Calculated properties

Crystal; Symmetry; Method; Result
TaW7; P4/mmm; r2SCAN; "vib. entropy (50 K) 16.0 J/(mol K); vib. entropy (100 K) 76.0 J/(mol K); vib. entropy (200 K) 184.0 J/(mol K); vib. entropy (298 K) 257.6 J/(mol K); vib. entropy (600 K) 392.8 J/(mol K); vib. entropy (1000 K) 494.4 J/(mol K)"
Sr3AgN; Pm-3m; r2SCAN+rVV10; "energy above hull (E_hull) 80 meV per atom; E_coh per atom 3.22 eV/atom; DOS at EF 0.53 per eV per atom; γ_bare 6.25 mJ/(mol K²); mass per unit volume 4.56 g/cm³"
tetragonal AuCoMg2N; P4/mmm; r2SCAN; "energy above hull (E_hull) 143 meV per atom; E_coh per atom 3.73 eV/atom; DOS at EF 0.24 per eV per atom; γ_bare 2.85 mJ/(mol K²); mass per unit volume 7.75 g/cm³; ΔEf with SOC -0.466 eV/atom"
cubic AgAl2Ni; Fm-3m; PBEsol+DMFT; γ 2.312 mJ/(mol K²)